YbBe₂H₆ in No. 2 by DFT (r2SCAN) -> ΔE_hull 77 meV/atom, crystal binding energy relative to isolated atoms 2.88 eV atom⁻¹, density of states at the Fermi energy 0.05 per eV per atom, γ_band 1.08 mJ/(mol K²), crystal density 3.87 g/cm³, formation energy per atom including spin-orbit coupling -0.247 eV atom⁻¹